DFT results

crystal & symmetry & method & shortest distance from Ni to its first shell of neighbours [Å] & longest distance from Ni to its first shell of neighbours [Å] \\
\hline
CoPd2NiSi4 & Pm & r²SCAN & 2.275 & 2.817 \\